We ran HSE06 on SnBa3O (#176) and found that its magnetic moment is 0.00 μB per formula unit.
We ran r2SCAN+rVV10 on KSrBi(BO3)2 (P21/m) and found that its net magnetic moment is 0.00 μB/formula unit.
We ran rev-vdW-DF2 on CoCl2 (#164) (remark: other calculations of this phase find no net moment) and found that its magnetic moment is 3.0 μB per formula unit.
When Bi2AgSrO6 (#65) is calculated with GGA-PBEsol, the total magnetic moment per formula unit is 0.00 μB.
When Zn2PtSc (#123) is calculated with r²SCAN, the magnetic moment is 0.00 μB/formula unit.
When MgNaAs (#216) is calculated with r2SCAN+rVV10, the magnetic moment is 0.00 μB per formula unit.
When MoNi2Si2 (Pbca) is calculated with r²SCAN, the total spin moment is 0.00 μB per formula unit.
We ran r²SCAN on MnNi2 (I41/amd) and found that its total spin moment is 4.79 μB/formula unit.